DFT-r2SCAN run on SrPt2CuSi2 (P-3m1) finished: bare intraband plasma frequency ħω_p = 5.94 eV, lowest unscreened intraband plasma energy over electric-field directions = 1.21 eV, ħω of the lowest plasmon = 15.17 eV, plasmonic FOM (−Re ε/Im ε) at 633 nm = 0.41, fraction of incident sunlight absorbed by an opaque specimen = 36 %
r²SCAN+U run on FeMoF5 (C2/c, #15) finished: Fe local moment = 3.37 Bohr magnetons, Mo local moment = -1.73 Bohr magnetons